Simulation summary

Within r2SCAN+rVV10 shifted to the HSE06 gap, KTbHgBr6 [P-31c, #163] is found to have a refractive index at long wavelengths of 1.88, an electronic permittivity of 3.54, a refractive index at 589 nm of 1.95, a birefringence at long wavelengths of 0.034, a birefringence at 589 nm of 0.047 and a Abbe number of 18.

K4P2O7 [P63/mmc, #194] was studied in r2SCAN shifted to the HSE06 gap, where its refractive index at long wavelengths equals 1.50, its electronic permittivity equals 2.25, its refractive index at 589 nm equals 1.51, its birefringence at long wavelengths equals 0.002, its birefringence at 589 nm equals 0.002 and its Abbe number equals 74. Measurements on K4P2O7 (phase not stated) find a refractive index of 1.502 (at 589 nm, along c).